DFT results

We ran DFT-r2SCAN on YTi2Rh3 in P4/mmm and found that its cell volume V (Z = 1) is 98.88 Å³. When europium disilicide in I41/amd, no. 141 is calculated with CHGNet 0.3.0 (machine-learned potential), the cell volume V is 250.1 Å³, the number of formula units Z is 4 and the volume per atom is 20.84 Å³.